First-principles data

| compound | symmetry | theory | remark | net moment [μB/formula unit] |
|---|---|---|---|---|
| ZnAu2SiSe4 | I-4, tetragonal | r²SCAN | - | 0.00 |
| YScGe | P-62m, hexagonal | r²SCAN | - | 2.0 |
| Eu2O2S | P-3m1, trigonal | r²SCAN | - | 12.0 |
| LaCu2Ge2 | I4/mmm | r²SCAN | - | 0.00 |
| RbOH·2H2O | I4mm, tetragonal | r²SCAN+D3 | - | 0.00 |
| BaTeO3 | R3m | r²SCAN | - | 0.00 |
| AgGaSe2 | Pna21, orthorhombic | GGA-PBE | - | 0.00 |
| CuV2O4 | Fd-3m, cubic | PBEsol+SOC | not the ground state | 2.78 |
| HfCuPO | P4/nmm, tetragonal | HSE | - | 0.00 |
| LiBi5V4O18 | Cm | r²SCAN | - | 0.00 |
| NdCr2B6 | Immm | GGA-PBE | 4f moments left out | 0.00 |
| TaVGe2 | C2/c | r²SCAN | - | 0.00 |
| Bi3Te2Se2 | R-3m, rhombohedral | r²SCAN+rVV10 | - | 0.00 |
| MgSc2AlO5F | R3m, rhombohedral | HSE06+D3 | - | 0.00 |
| Sc6SeO12 | R-3, rhombohedral | r²SCAN | - | 0.00 |
| MnFeAlSi | Pmmm, orthorhombic | r²SCAN | - | 0.00 |
| Hg3CdSe4 | Pmn21 | r²SCAN+rVV10 | - | 0.00 |
| BaY2Si3O10 | P21/m | PBE0 | - | 0.00 |
| La5Al2Bi | I4/mcm, tetragonal | r²SCAN | - | 0.98 |
| BaLa2O4 | P21/m, monoclinic | r²SCAN | - | 0.00 |
| Ca2Co3O8 | P-1, triclinic | r²SCAN+U | - | 1.00 |
| CuGe4Te4 | P-43m | r²SCAN | - | 0.00 |